LaFe2Al (R-3m); r²SCAN; net spin moment 0.97 Bohr magnetons per atom
Rb2V3F8 (C2/m); r²SCAN+U; formation energy per atom -2.98 eV per atom
Nb3VS6 (P6_322), dilute S-site N; r²SCAN (remark: with a chemical potential of -2.24 eV for the replaced atom); ΔH_sol (elemental solute reference) -0.60 eV
LiCaNi2Ge2 (Pmn2_1), (021)-oriented surface, nonmagnetic calculation; r²SCAN; γ_surf 0.99 J/m²
Li4AuNI2 (Immm); r²SCAN+D3(BJ); theoretical Eg 1.18 eV
Rh3CuIn2 (P4/mmm); r²SCAN; D(EF) 0.49 per eV per atom
Pr2O2Te (I4/mmm); r²SCAN; K/G 2.04; speed of longitudinal sound waves 4.34 km s⁻¹; speed of sound (transverse waves) 2.36 km s⁻¹; average elastic wave velocity vm 2.63 km s⁻¹; Debye temperature (ΘD) 280 K; lower limit of lattice thermal conductivity 0.64 W/(m K)
Hg2SO4 (P2/c); HSE; theoretical minimum direct energy gap 4.25 eV
1L ZrS3 contacted by Mo (100); r²SCAN+rVV10 with HSE06 band edges (remark: the sheet didn't stay whole; this method failed a lab check: a barrier's change between two contacts, against spectra); n-type barrier height 0.115 eV; p-type barrier height 1.908 eV
ScHf5 (P-62m); HSE; DOS near EF (about ±0.2 eV) 0.486 states/eV per atom
RbSnPSe4 (P2_1/m); r²SCAN+rVV10; energy above the convex hull 43 meV/atom; cohesive energy 3.26 eV per atom; ρ_calc 4.48 g cm⁻³; DFT+SOC formation energy -0.587 eV per atom
Ni4Cu4Zn (I4/mmm); r²SCAN; rigidity modulus 75.0 GPa; E-modulus 198 GPa; Poisson's ratio 0.32; ρ_calc 9.23 g cm⁻³; bulk modulus (K) 183 GPa; universal anisotropy index A^U 1.5